monoclinic sodium holmium plutonium telluride Na<sub>2</sub>HoPuTe<sub>4</sub> (#10) by r2SCAN+rVV10 -> total magnetic moment μ<sub>tot</sub> excluding 4f electrons 0.00 μB per formula unit
monoclinic thulium technetium fluoride TmTcF<sub>7</sub> (#4) by r²SCAN -> total magnetic moment μ<sub>tot</sub> excluding 4f electrons 0.00 μB per formula unit